When FrAuGa (Cmce) is calculated with r²SCAN, the average partial charge on francium by Bader partitioning is 0.72 e, the average partial charge on gold by Bader partitioning is -0.91 e and the average partial charge on gallium by Bader partitioning is 0.19 e. We ran r²SCAN+rVV10 on Ag2TeI8 (C2/m, #12) and found that its average partial charge on silver by Bader partitioning is 0.33 e, its average partial charge on tellurium by Bader partitioning is 0.89 e and its average partial charge on iodine by Bader partitioning is -0.20 e. We ran r²SCAN+rVV10 on BaHfS3 (C2/m, #12) and found that its average partial charge on barium by Bader partitioning is 1.56 e, its average partial charge on hafnium by Bader partitioning is 2.20 e and its average partial charge on sulfur by Bader partitioning is -1.25 e. When K3SnBr6 (R-3, #148) is calculated with r²SCAN+rVV10, the average partial charge on potassium by Bader partitioning is 0.85 e, the average partial charge on tin by Bader partitioning is 1.50 e and the average partial charge on bromine by Bader partitioning is -0.68 e. We ran r²SCAN on K3In2RhO6 (C2/m, #12) and found that its average partial charge on potassium by Bader partitioning is 0.82 e, its average partial charge on indium by Bader partitioning is 1.85 e, its average partial charge on rhodium by Bader partitioning is 1.29 e and its average partial charge on oxygen by Bader partitioning is -1.24 e. We ran r²SCAN+rVV10 on KCeTeBr2 (Cmcm) and found that its average partial charge on potassium by Bader partitioning is 0.85 e, its average partial charge on cerium by Bader partitioning is 1.81 e, its average partial charge on tellurium by Bader partitioning is -1.17 e and its average partial charge on bromine by Bader partitioning is -0.75 e. When KNaCmTaO5 (P4/nmm, #129) is calculated with r²SCAN, the average partial charge on potassium by Bader partitioning is 0.85 e, the average partial charge on sodium by Bader partitioning is 0.87 e, the average QTAIM charge on Cm is 2.16 e, the average partial charge on tantalum by Bader partitioning is 2.83 e and the average partial charge on oxygen by Bader partitioning is -1.34 e. When Ag6AuGe (Amm2) is calculated with r²SCAN, the average partial charge on silver by Bader partitioning is 0.05 e, the average partial charge on gold by Bader partitioning is -0.40 e and the average partial charge on germanium by Bader partitioning is 0.10 e. When LaCrAl4 (Pmma, #51) is calculated with r²SCAN, the average partial charge on lanthanum by Bader partitioning is 1.20 e, the average partial charge on chromium by Bader partitioning is -1.62 e and the average partial charge on aluminum by Bader partitioning is 0.10 e. We ran r²SCAN+rVV10 on MnNbS4 (C2/m, #12) and found that its average partial charge on manganese by Bader partitioning is 1.32 e, its average partial charge on niobium by Bader partitioning is 1.98 e and its average partial charge on sulfur by Bader partitioning is -0.83 e. When Ag3SnAs7 (P21/m, #11) is calculated with r²SCAN, the average partial charge on silver by Bader partitioning is 0.08 e, the average partial charge on tin by Bader partitioning is 0.67 e and the average partial charge on arsenic by Bader partitioning is -0.13 e. When Pt5Sb2 (C2/c, #15) is calculated with r²SCAN, the average partial charge on platinum by Bader partitioning is -0.38 e and the average partial charge on antimony by Bader partitioning is 0.95 e. We ran r²SCAN on Pd6Bi (R-3m, #166) and found that its average partial charge on palladium by Bader partitioning is -0.12 e and its average partial charge on bismuth by Bader partitioning is 0.72 e. We ran r²SCAN+rVV10 on BaAg2GeSe4 (I222, #23) and found that its average partial charge on silver by Bader partitioning is 0.29 e, its average partial charge on barium by Bader partitioning is 1.49 e, its average partial charge on germanium by Bader partitioning is 1.04 e and its average partial charge on selenium by Bader partitioning is -0.78 e. When V4SnC2Sb (P-6m2, #187) is calculated with r²SCAN, the average partial charge on vanadium by Bader partitioning is 1.24 e, the average partial charge on tin by Bader partitioning is -0.60 e, the average partial charge on carbon by Bader partitioning is -1.85 e and the average partial charge on antimony by Bader partitioning is -0.66 e. When NbMoSi4 (P2) is calculated with r²SCAN, the average partial charge on niobium by Bader partitioning is 0.86 e, the average partial charge on molybdenum by Bader partitioning is 0.26 e and the average partial charge on silicon by Bader partitioning is -0.28 e. When La4Br5Cl (C2/m, #12) is calculated with r²SCAN+rVV10, the average partial charge on lanthanum by Bader partitioning is 1.31 e, the average partial charge on bromine by Bader partitioning is -0.79 e and the average partial charge on chlorine by Bader partitioning is -1.28 e. When MgNi (P63/mmc, #194) is calculated with r²SCAN, the average partial charge on magnesium by Bader partitioning is 1.53 e and the average partial charge on nickel by Bader partitioning is -1.53 e. We ran r²SCAN on Ca2Pd3Ga4Ge (P-4m2, #115) and found that its average partial charge on calcium by Bader partitioning is 1.43 e, its average partial charge on palladium by Bader partitioning is -1.00 e, its average partial charge on gallium by Bader partitioning is 0.14 e and its average partial charge on germanium by Bader partitioning is -0.43 e. When HfTi2AuC (P4/mmm, #123) is calculated with r²SCAN, the average partial charge on hafnium by Bader partitioning is 1.76 e, the average partial charge on titanium by Bader partitioning is 1.48 e, the average partial charge on gold by Bader partitioning is -2.40 e and the average partial charge on carbon by Bader partitioning is -2.32 e. When Sr3Mg7Pd4 (C2/m, #12) is calculated with r²SCAN, the average partial charge on strontium by Bader partitioning is 1.29 e, the average partial charge on magnesium by Bader partitioning is 1.14 e and the average partial charge on palladium by Bader partitioning is -2.96 e. When Ba2Mg(OH)6 (P21/c) is calculated with r²SCAN, the average partial charge on barium by Bader partitioning is 1.62 e, the average partial charge on magnesium by Bader partitioning is 1.77 e, the average partial charge on oxygen by Bader partitioning is -1.38 e and the average partial charge on hydrogen by Bader partitioning is 0.54 e. When V2W6Al (C2/m, #12) is calculated with r²SCAN, the average partial charge on vanadium by Bader partitioning is 0.78 e, the average partial charge on tungsten by Bader partitioning is -0.46 e and the average partial charge on aluminum by Bader partitioning is 1.21 e. We ran r²SCAN on hexagonal PuH3 (P63/mmc, #194) and found that its average partial charge on plutonium by Bader partitioning is 1.77 e and its average partial charge on hydrogen by Bader partitioning is -0.59 e.